When rhombohedral Sc3Ti3N5 (R3m) is calculated with r2SCAN, the unit cell volume (hexagonal axes) is 371.2 Å³ and the number of atoms in the cell is 33.